PdBe4Al (F-43m) was studied in r²SCAN, where its electrons outside the atoms per formula unit equals 4.13.